Simulation summary

Q: What does r²SCAN give for TaSi in Cm?
A: The E_form is -0.5 eV/atom.

Q: What does r2SCAN+rVV10 give for Au2InGaSe4 in I-4?
A: The Au 5d PDOS at E_F (states/eV/Au atom) is 0.009, the In 5s PDOS at E_F (states/eV/In atom) is 0.00, the In 5p PDOS at E_F (states/eV/In atom) is 0.00, the Ga 4s PDOS at E_F (states/eV/Ga atom) is 0.00, the Ga 4p PDOS at E_F (states/eV/Ga atom) is 0.001 and the Se 4p PDOS at E_F (states/eV/Se atom) is 0.009.

Q: What does r2SCAN+rVV10 with HSE06 band edges give for Hf(0001) on LaOCl(001) (matlockite structure)?
A: The Schottky barrier to the conduction band is 0.91 eV.

Q: What does PBE0 give for C_Al–v_Al in corundum (Al₂O₃) (remark: C_Al–v_Al(-3) may not be converged)?
A: The (2-/3-) defect level above the top of the valence band is 6.57 eV.

Task: estimate the r2SCAN+rVV10 result for amorphous aluminum hafnium yttrium oxide (Hf/(Al+Hf+Y) = 0.26, Y/(Al+Hf+Y) = 0.23) (remark: a learned potential made the glass).
Answer: electronic dielectric constant ε_el 3.48 and static dielectric constant 13.9

Task: estimate the a dielectric-dependent hybrid + SOC result for the β-Al₀.₂₅In₀.₂₅Ga₁.₅O₃/β-Al₀.₅Ga₁.₅O₃ heterojunction, (2̄01) orientation, at the in-plane lattice constant of β-Al₀.₂₅Ga₁.₇₅O₃ (remark: this method failed a lab check: barrier for holes).
Answer: hole barrier from β-Al₀.₂₅In₀.₂₅Ga₁.₅O₃ into β-Al₀.₅Ga₁.₅O₃ 0.132 eV

Task: estimate the r²SCAN result for the (110) surface of Cu₂GaAlSe₄ in I4̄.
Answer: surface energy σ 0.5 J m⁻²

Q: What does r²SCAN give for Ta₄Pd₅Pt in Cmmm?
A: The E_form is -0.4 eV/atom.

Task: estimate the r²SCAN result for stannite CuZn₂GaS₄ (remark: signs depend on the cell's orientation).
Answer: e14 -0.12 C/m2 and e36 -0.11 C/m2

Q: What does r²SCAN give for Sr₃Ge₂O₇ in I4/mmm?
A: The distance to the convex hull is 76 meV/atom, the atomisation energy per atom is 5.33 eV/atom and the density is 5.93 g/cc.

Q: What does HSE give for Ag vacancy in Ag2InAlSe4 in I-4 (site 2c at 0 0.5 0.25)?
A: The (0/-) defect level above the top of the valence band is 0.09 eV and the (0/-) defect level below the bottom of the conduction band is 1.52 eV.

Q: What does ensemble Monte Carlo (on r2SCAN's valleys corrected by HSE06) give for Cu2ZnSiSe3S in Cm?
A: The drop in electron drift velocity from its peak to its value at twice the peak field is 14 %, the peak drift velocity v_p of electrons is 1.48 10⁷ cm/s, the applied field needed to bring electrons to 90% of their highest drift velocity is 19 kV/cm, the Monte Carlo electron mobility along the field is 1000 cm²/Vs, the mean electron energy ⟨E⟩ (F = 20 kV/cm) is 0.113 eV and the average electron velocity over the first 50 nm at 20 kV/cm is 1.10 10⁷ cm/s.

Q: What does r²SCAN give for La₂Ni₄GeSi₃ in P4̄m2?
A: The Ge 4s PDOS per atom integrated over occupied states is 1.4, the Ge 4s-band center vs. E_F (occupied states) is -9.01 eV, the Ge 4p PDOS per atom integrated over occupied states is 2.9, the Ge 4p-band center vs. E_F (occupied states) is -3.61 eV, the Si 3p PDOS per atom integrated over occupied states is 3.0 and the Si 3p-band center vs. E_F (occupied states) is -3.16 eV.

Q: What does r²SCAN give for crystalline VC on amorphous HfSiO4 with 7 O/nm² between them (remark: a learned potential made the glass; this method failed its lab check)?
A: The EWF is 4.923 eV.

Q: What does r²SCAN give for ZrRuGa₂ in P2₁/m?
A: The ratio of absorption cross-section to particle volume for a small sphere suspended in water at wavelengths of 400 to 700 nm is 13 μm²/μm³ and the ratio of absorption cross-section to particle volume for a small sphere suspended in water at wavelengths of 700 to 1350 nm is 5.1 μm²/μm³.

Task: estimate the r²SCAN result for Ga₄BSbAs₄ in Imm2.
Answer: calculated direct band gap 0.192 eV

Task: estimate the r²SCAN result for the (10-11) surface of AlB2-type MnB2 in P6/mmm (ending in B over Mn).
Answer: isotropic part of the surface stress tensor (positive for tension) 4.4 N/m

Task: estimate the HSE result for K₂TeCl₄ in I4/mmm.
Answer: wavenumber of the lowest-lying optical phonon at the Brillouin zone centre (negative if imaginary) 44.36 cm⁻¹

Task: estimate the HSE result for Zr₅Ti₇O₂₄ in P2.
Answer: calculated VBM–CBM gap 4.5 eV

Task: estimate the B3LYP result for Cd₃ZnS₄ in P4̄3m.
Answer: calculated VBM–CBM gap 2.6 eV

Q: What does PBE0 give for Si_Hf–Ta_Hf in polar orthorhombic HfO₂ in Pca2₁?
A: The (2+/+) defect level above the top of the valence band is 1.21 eV, the (+/-) defect level above the top of the valence band is 5.22 eV and the (-/2-) defect level above the top of the valence band is 5.54 eV.

Task: estimate the r2SCAN+rVV10 result for Fm-3m MgSe(100) on P-3m1 SnSe2(0001).
Answer: separation work 0.27 J m⁻², minimum atom–atom distance between film and substrate 3.27 Å and interface dipole -0.15 eV

Q: What does HSE give for RbUBS₄ in P2₁/m?
A: The calculated VBM–CBM gap is 2.1 eV.

Q: What does r²SCAN give for Pr₅Sn₃ in P6₃/mcm (remark: 4f moments left out; the magnetic order is undecided)?
A: The magnetization M is 0.1 μB per atom.

Q: What does r²SCAN give for ZrTi2PtN in P4/mmm?
A: The volume per atom is 15 Å³ per atom.

Task: estimate the r2SCAN+U result for CuCoO3 in R-3 (at 300 K).
Answer: cubic-to-harmonic force ratio in percent at classical thermal displacements 13, four-phonon share of heat-carrying phonon scattering in per cent 2 and wave-like tunneling share of κ_L in percent 0.00

Q: What does r²SCAN give for Cu₂HfS₃ in P2₁/m?
A: The bulk-to-shear modulus ratio is 2.18, the speed of sound (longitudinal) is 4.04 km s⁻¹, the v_t is 2.15 km s⁻¹, the average sound velocity is 2.40 km s⁻¹, the Debye characteristic temperature is 268 K and the theoretical minimum κ_L is 0.65 W/m·K.

Task: estimate the r2SCAN+rVV10 shifted to the HSE06 gap result for Ba2CaAs2 in P21/c.
Answer: calculated absorption edge offset above E_g 0.10 eV, direct-transition absorption onset at α = 10 × 10⁴ cm⁻¹ 2.39 eV, optical absorption coefficient for vertical transitions at a wavelength of 589 nm 0.00 per μm and ideal solar cell efficiency for a 0.5 μm thick absorber with direct absorption only 18.0 %

Q: What does r2SCAN+U give for FeMoO₄ in P2/c?
A: The distance to the convex hull is 10 meV/atom and the density is 5.36 g/cc.
Experiment gives FeMoO4 (β (MnMoO4 type, monoclinic), C2/m) a density of 4.368 g/cm³ (X-ray density).

Q: What does r²SCAN give for La2GaGe3 in Fmmm?
A: The position of the reflectivity dip is 410 nm and the minimum reflectance of the dip is 44 %.

Q: What does r²SCAN give for LaMg₆Ag₂ in P4/mmm?
A: The spectral width of the indefinite-permittivity range is 0.00 eV and the interband ε_2 averaged over 800–2500 nm is 37.

Q: What does r²SCAN give for Cr₃AlC₂ in P6₃/mmc?
A: The lattice vibrational free energy at 50 K is 67 meV/atom, the lattice vibrational free energy at 100 K is 66 meV/atom, the lattice vibrational free energy at 200 K is 59 meV/atom, the lattice vibrational free energy at 298 K is 44 meV/atom, the lattice vibrational free energy at 600 K is -37 meV/atom and the lattice vibrational free energy at 1000 K is -201 meV/atom.